First-principles data

cubic VCdF₆ in Fm3̄m, cubic, spins alternating (111) planes | r2SCAN meta-GGA (remark: doubtful: it includes the strain energy of another functional's geometry) | energy relative to the ferromagnetically initialized configuration: -72.35 meV per V atom